{"formula": "InAl2As2Bi", "sg": "P3m1", "xc": "DFT-PBEsol", "volume of the conventional unit cell [Å³]": 163.4, "number of atoms in the cell": 6, "volume per atom [Å³]": 27.23}
{"formula": "manganous ferrite", "sg": "Fd-3m, #227", "xc": "rigid-ion Morse (force field)", "cell volume (Z = 8) [Å³]": 604.2}
{"formula": "RuTiS₃", "sg": "Pm, #6", "xc": "r2SCAN+rVV10", "unit cell volume (10 atoms) [Å³]": 165.5, "volume per atom [Å³]": 16.55}
{"formula": "NiSr₂Si₃", "sg": "Pmm2, #25", "xc": "DFT-r2SCAN", "conventional cell volume [Å³]": 133.0, "number of atoms in the cell": 6}